1. AlPtPd2 [P4/mmm]: MS1 unit-cell volume (4 atoms) 57.04 Å³
2. NiPtGeSi [P4mm]: PET-OMat-S (machine-learned potential) unit-cell volume (Z = 1) 56.77 Å³
3. TaCu2In [Fm-3m]: GGA-PBEsol unit-cell volume (Z = 4) 240.7 Å³
4. Be3MgSe4 [P-43m]: GGA-PBEsol unit-cell volume 152.8 Å³, number of formula units Z 1, volume per atom 19.10 Å³
5. HgCdBr2I2 [Pmm2]: PET-OMAD-S+D3(BJ) (machine-learned potential) unit-cell volume 200.4 Å³, number of atoms in the cell 6
6. KAg3GaTa3O12 [P21/m]: GGA-PBEsol unit-cell volume (40 atoms) 464.4 Å³, volume per atom 11.61 Å³
7. Sc4SrCaO8 [P-31m]: GGA-PBEsol unit-cell volume (14 atoms) 225.1 Å³
8. CSiO4 [Cmmm]: GGA-PBE (remark: doubtful: it relaxed to a cell whose proportions differ from the given one's by over 8%) unit-cell volume (Z = 2) 101.5 Å³, volume per atom 8.459 Å³
9. NaCaHg2 [Fm-3m]: r²SCAN unit-cell volume (Z = 4) 407.4 Å³
10. Y3BO3N2 [Pmmm]: r²SCAN unit-cell volume (Z = 1) 149.0 Å³, volume per atom 16.55 Å³
11. HgCdZnSe3 [Imm2]: GGA-PBEsol unit-cell volume (12 atoms) 316.9 Å³
12. wolframite-type indium vanadate [P2/c]: r²SCAN unit-cell volume (Z = 2) 132.3 Å³